compound & symmetry & system & functional & result \\
\hline
Na2RaCoV2O8 & P-3 & - & r2SCAN+U & V$_{zz}$ at the Na nucleus 0.59 ×10²¹ V/m²; Na-site field-gradient asymmetry parameter 0.11; modulus of the sodium nuclear quadrupole coupling e²Qq/h 1.47 MHz; frequency of the uppermost Na NQR line 0.739 MHz; V$_{zz}$ at the Ra nucleus -32.2 ×10²¹ V/m²; Ra-site field-gradient asymmetry parameter 0.00 \\
Mn1 Nb2 Ni3 & P6$_{3}$/mmc, no. 194 & - & r2SCAN + SOC & Nb orbital magnetic moment (spin quantization axis along c) -0.004 Bohr magnetons \\
Au1 Cu1 Hf1 Ti1(110) surface & P4mm, no. 99 & 9.3 Å film & r2SCAN & E$_{surf}$ 1.78 J/m^2 \\
Mg2 Mn1 O6 Pu1 & R3, no. 146 & - & r2SCAN+U shifted to the HSE06 gap & long-wavelength index of refraction 2.36; high-frequency dielectric constant ε$_{∞}$ 5.57; RI at 589 nm 2.64; birefringence Δn at long wavelengths 0.102; birefringence Δn at 589 nm 0.166; absorption threshold for vertical transitions at α = 1 μm⁻¹ 2.61 eV \\